Computed values

[r²SCAN] GeO (space group P2₁3): minimum optical phonon frequency ω_min at the Γ point (imaginary modes negative) = 117.9 cm^-1, κl,avg (300 K) = 8.617 W m-1 K-1, average lattice thermal conductivity of the isotopically pure crystal at room temperature = 8.786 W m-1 K-1
[r²SCAN] Ga₃In₃Lu₂N₈ (space group P3m1): minimum optical phonon frequency ω_min at the Γ point (imaginary modes negative) = 33.10 cm^-1
[rVV10] PbBrI (space group R-3m): minimum optical phonon frequency ω_min at the Γ point (imaginary modes negative) = 19.67 cm^-1
[MACE-MPA-0 (machine-learned potential)] Cu₅Sc (space group F4̄3m): minimum optical phonon frequency ω_min at the Γ point (imaginary modes negative) = 83.77 cm^-1